Q: What does r²SCAN+rVV10 with independent particles and HSE06's gap, at long wavelengths give for Sn2TeI2 (R-3m, #166)?
A: The independent-particle birefringence Δn in the long-wavelength limit is 0.192 and the index of refraction n(λ → ∞) at the independent-particle level is 3.52.

Q: What does r²SCAN with independent particles and HSE06's gap, at long wavelengths give for AgTiO5As (P21/c, #14)?
A: The independent-particle birefringence Δn in the long-wavelength limit is 0.170 and the index of refraction n(λ → ∞) at the independent-particle level is 2.03.

Q: What does r²SCAN+rVV10 with independent particles and r²SCAN+rVV10's gap, at long wavelengths give for Li4CdP2 (Pmm2)?
A: The independent-particle birefringence Δn in the long-wavelength limit is 0.052 and the index of refraction n(λ → ∞) at the independent-particle level is 2.92.

Q: What does r²SCAN+rVV10 with independent particles and HSE06's gap, at long wavelengths give for Ca2PI (R-3m)?
A: The independent-particle birefringence Δn in the long-wavelength limit is 0.006 and the index of refraction n(λ → ∞) at the independent-particle level is 2.35.

Q: What does r²SCAN with independent particles and HSE06's gap, at long wavelengths give for Ta2Sn2O7 (I41md, #109)?
A: The independent-particle birefringence Δn in the long-wavelength limit is 0.060 and the index of refraction n(λ → ∞) at the independent-particle level is 2.41.

Q: What does r²SCAN+rVV10 with independent particles and HSE06's gap, at long wavelengths give for AcBa4SbTe4 (I4/mmm, #139)?
A: The independent-particle birefringence Δn in the long-wavelength limit is 0.139 and the index of refraction n(λ → ∞) at the independent-particle level is 2.66.

Task: estimate the r²SCAN+rVV10 with independent particles and HSE06's gap, at long wavelengths result for In2SiS3 (P-1, #2).
Answer: independent-particle birefringence Δn in the long-wavelength limit 0.309 and index of refraction n(λ → ∞) at the independent-particle level 2.84

Task: estimate the r²SCAN+rVV10 with independent particles and HSE06's gap, at long wavelengths result for ilmenite-type AgSbO3.
Answer: independent-particle birefringence Δn in the long-wavelength limit 0.002 and index of refraction n(λ → ∞) at the independent-particle level 2.02